trigonal CeCu2P2 (space group P-3m1); r2SCAN; minimum copper–phosphorus bond distance d_min 2.36 Å; minimum cerium–phosphorus bond distance d_min 2.84 Å
Ru3Al2Si (space group Cmmm); r2SCAN; minimum ruthenium–silicon bond distance d_min 2.49 Å; minimum ruthenium–aluminum bond distance d_min 2.56 Å
C22H20N6O10Zn (space group P-1); r²SCAN+rVV10; minimum oxygen–hydrogen bond distance d_min 0.98 Å; minimum carbon–hydrogen bond distance d_min 1.08 Å; minimum nitrogen–hydrogen bond distance d_min 1.08 Å; minimum carbon–oxygen bond distance d_min 1.22 Å; minimum carbon–nitrogen bond distance d_min 1.32 Å; distance between nearest carbon atoms 1.35 Å
Ba3InGe (space group Fmmm); r2SCAN; distance between nearest indium atoms 2.81 Å; minimum barium–germanium bond distance d_min 3.40 Å
hexagonal Y2RhSi3 (space group P63/mmc); r2SCAN; minimum rhodium–silicon bond distance d_min 2.35 Å; minimum yttrium–rhodium bond distance d_min 3.02 Å; minimum yttrium–silicon bond distance d_min 3.04 Å
rhombohedral LaMgAu4Sn2 (space group R-3m); r2SCAN; minimum magnesium–gold bond distance d_min 2.80 Å; minimum gold–tin bond distance d_min 2.81 Å; minimum lanthanum–gold bond distance d_min 3.20 Å
Li3CmTe3 (space group R-3); r²SCAN+rVV10; minimum lithium–tellurium bond distance d_min 2.76 Å; shortest Cm–Te bond length 3.12 Å
monoclinic RbHgZnF6 (space group C2/m); r2SCAN; minimum zinc–fluorine bond distance d_min 1.91 Å; minimum mercury–fluorine bond distance d_min 2.15 Å; minimum rubidium–fluorine bond distance d_min 3.09 Å
tetragonal AgCd2InSe4 (space group I-42m); r²SCAN+rVV10; minimum indium–selenium bond distance d_min 2.59 Å; minimum silver–selenium bond distance d_min 2.64 Å; minimum cadmium–selenium bond distance d_min 2.64 Å
tetragonal Pd5AuIn4 (space group P4/mmm); r2SCAN; minimum palladium–indium bond distance d_min 2.75 Å; minimum palladium–gold bond distance d_min 2.82 Å
orthorhombic MgGa4Al3 (space group Pmma); r2SCAN; minimum gallium–aluminum bond distance d_min 2.79 Å; minimum magnesium–gallium bond distance d_min 2.88 Å
YHfZn4 (space group Pmmm); r2SCAN; distance between nearest zinc atoms 2.41 Å; minimum hafnium–zinc bond distance d_min 2.95 Å; minimum yttrium–zinc bond distance d_min 3.03 Å
monoclinic Ce4O4Se3 (space group C2/m); r2SCAN; minimum cerium–oxygen bond distance d_min 2.33 Å; distance between nearest selenium atoms 2.80 Å
orthorhombic La3ScTe6 (space group Pnnm); r²SCAN+rVV10; minimum scandium–tellurium bond distance d_min 2.80 Å; minimum lanthanum–tellurium bond distance d_min 3.17 Å
monoclinic La8CoPdPt2 (space group P2/m); r2SCAN; minimum lanthanum–cobalt bond distance d_min 2.72 Å; minimum lanthanum–platinum bond distance d_min 2.88 Å; minimum lanthanum–palladium bond distance d_min 2.97 Å
orthorhombic SrGa4Al2 (space group Immm); r2SCAN; minimum gallium–aluminum bond distance d_min 2.49 Å; distance between nearest gallium atoms 2.53 Å; minimum strontium–gallium bond distance d_min 3.28 Å
tetragonal NH4CuCl3 (space group P-4m2); r2SCAN; minimum nitrogen–hydrogen bond distance d_min 1.03 Å; minimum copper–chlorine bond distance d_min 2.37 Å; minimum hydrogen–chlorine bond distance d_min 2.37 Å
monoclinic HfNb (space group P21/m); r2SCAN; distance between nearest niobium atoms 2.77 Å; minimum hafnium–niobium bond distance d_min 2.94 Å
tetragonal Ag2ZnAlS4 (space group I-4); r2SCAN; minimum aluminum–sulfur bond distance d_min 2.26 Å; minimum zinc–sulfur bond distance d_min 2.33 Å; minimum silver–sulfur bond distance d_min 2.51 Å
BaCu2Zn2 (space group C2/c); r2SCAN; minimum copper–zinc bond distance d_min 2.44 Å; minimum barium–copper bond distance d_min 3.30 Å
tetragonal Ba2Ag3AuBi4 (space group P-4m2); r²SCAN+rVV10; minimum silver–bismuth bond distance d_min 2.78 Å; minimum gold–bismuth bond distance d_min 2.90 Å; minimum barium–silver bond distance d_min 3.70 Å
Zn3(AsO4)2·8H2O (space group C2/m); r²SCAN+rVV10; minimum hydrogen–oxygen bond distance d_min 0.98 Å; minimum arsenic–oxygen bond distance d_min 1.69 Å; minimum zinc–oxygen bond distance d_min 2.02 Å
tetragonal Y2Mg (space group P4/mmm); r2SCAN; minimum yttrium–magnesium bond distance d_min 3.30 Å; distance between nearest yttrium atoms 3.56 Å
monoclinic LiRu3O8 (space group P21/c); r2SCAN; minimum ruthenium–oxygen bond distance d_min 1.86 Å; minimum lithium–oxygen bond distance d_min 2.05 Å
monoclinic C11H7Cl2NS (space group P21); r²SCAN+rVV10; minimum carbon–hydrogen bond distance d_min 1.08 Å; minimum carbon–nitrogen bond distance d_min 1.31 Å; distance between nearest carbon atoms 1.38 Å; minimum carbon–chlorine bond distance d_min 1.72 Å; minimum carbon–sulfur bond distance d_min 1.75 Å
monoclinic Sr6Au2NS (space group P21/c); r²SCAN+rVV10; minimum strontium–nitrogen bond distance d_min 2.58 Å; minimum strontium–sulfur bond distance d_min 2.92 Å; minimum strontium–gold bond distance d_min 3.19 Å
trigonal Ba2CdZnO2Te2 (space group P3m1); r²SCAN+rVV10; minimum zinc–oxygen bond distance d_min 1.89 Å; minimum cadmium–oxygen bond distance d_min 2.12 Å; minimum barium–oxygen bond distance d_min 2.60 Å; minimum zinc–tellurium bond distance d_min 2.72 Å; minimum cadmium–tellurium bond distance d_min 2.80 Å
monoclinic V3(PO4)4 (space group C2/c); r²SCAN+U+rVV10; minimum phosphorus–oxygen bond distance d_min 1.45 Å; minimum vanadium–oxygen bond distance d_min 1.74 Å
rhombohedral Mg4CuZn2 (space group R-3m); r2SCAN; minimum magnesium–zinc bond distance d_min 2.71 Å; minimum magnesium–copper bond distance d_min 2.77 Å
trigonal Ag4Au7Al (space group P-3m1); r2SCAN; minimum gold–aluminum bond distance d_min 2.66 Å; minimum silver–gold bond distance d_min 2.88 Å
orthorhombic Sc3Sn (space group Pmmn); r2SCAN; distance between nearest scandium atoms 3.03 Å; minimum scandium–tin bond distance d_min 3.08 Å
Ag2Zn (space group P-62m); r2SCAN; minimum silver–zinc bond distance d_min 2.65 Å